Formula, Space group, System, Method, Remark, Result
triclinic C₁₆H₁₅NO₃, "P-1, #2", -, r²SCAN with spin–orbit coupling, -, r²SCAN bandgap including SOC 2.49 eV
monoclinic MnCsP₂S₇, "C2, #5", -, r²SCAN+rVV10, -, formation energy per atom -0.70 eV atom⁻¹
tetragonal Ga₂PtRhFe₂Ti₂, "P-4m2, #115", -, DFT-r2SCAN, -, largest magnetic moment from the spin density integrated over an atomic sphere 2.10 μ_B
orthorhombic AgVO₃·H₂O, "Pnma, #62", -, r²SCAN+rVV10, -, average QTAIM atomic volume of Ag 21.7 Å^3; average QTAIM atomic volume of V 7.0 Å^3; average QTAIM atomic volume of O 15.2 Å^3; average QTAIM atomic volume of H 1.7 Å^3
orthorhombic SrSnO3, Pnma, "(001) surface, ending in 2 O over O", DFT-r2SCAN, -, E_surf 1.42 J m⁻²
Cr2VSe4, C2/m, -, DFT-r2SCAN, without LO-TO splitting, top zone-centre optical mode 285 cm-1
orthorhombic TiTaC, "Pmmn, #59", -, DFT-HSE06, -, calculated band gap 0.00 eV
rhombohedral KScC₂O₆, "R-3, #148", -, DFT-r2SCAN, -, main component V_zz of the EFG tensor at K -0.92 ×10²¹ V/m²; EFG asymmetry parameter η at the K site 0.00; magnitude of e²qQ/h at the K site 1.34 MHz; K NQR frequency ν_NQR (highest line) 0.668 MHz; main component V_zz of the EFG tensor at Sc 0.85 ×10²¹ V/m²; EFG asymmetry parameter η at the Sc site 0.00
orthorhombic NiRh₂Ge, "Fmmm, #69", -, DFT-r2SCAN, -, V/N 13.0 Å³/atom
orthorhombic AlMn₄B₄, "Immm, #71", -, DFT-r2SCAN, -, crystal density 5.85 g/cm^3; signed distance to the hull of all other phases (positive above) 35 meV atom⁻¹; E_coh 4.98 eV atom⁻¹; DOS at E_F 0.41 per eV per atom
triclinic Se₂S, "P1, #1", mobile electrons, HSE06 with spin–orbit coupling, -, "S (900 K, doping 1e+18 cm⁻³) -621 μV/K; S (900 K, doping 1e+19 cm⁻³) -423 μV/K; S (900 K, doping 1e+20 cm⁻³) -232 μV/K; S (900 K, doping 1e+21 cm⁻³) -88 μV/K"
tetragonal Cu₄BaO₄, "P4/nbm, #125", -, r²SCAN+U, -, total magnetic moment per atom 0.22 μB per atom
Na2YLiI5Br, P1, -, DFT-r2SCAN, -, lowest ω_opt(Γ) (< 0 if imaginary) 33.23 cm-1
tetragonal Cr₅Ge₃, "I4/mcm, #140", single phosphorus impurity atom, DFT-r2SCAN, it replaces Ge, E_sol at the solubility limit 0.48 eV; solute relaxation volume -4.1 Å³ per solute atom
LiLuSTe, P3m1, -, MACE-MPA-0 (machine-learned potential), -, lowest ω_opt(Γ) (< 0 if imaginary) 77.10 cm-1
cubic Sn₃Mg, "Pm-3m, #221", -, DFT-r2SCAN, -, Bader partial charge averaged over Mg sites 1.45 e; Bader partial charge averaged over Sn sites -0.48 e